* YAlSi(0 0 1) surface (space group Cmcm), terminated by half a layer of Al, with YSi beneath: r²SCAN shift of the outer Al atoms toward the vacuum, relative to the slab midplane -0.17 Å
* Chevrel phase InMo6S8(10-11) surface, terminated by half a layer of In, with S beneath: r²SCAN shift of the outer In atoms toward the vacuum, relative to the slab midplane 0.10 Å